{"compound": "B-niobium pentoxide", "method": "optB88-vdW", "cell volume V (28 atoms) [Å³]": 343.5}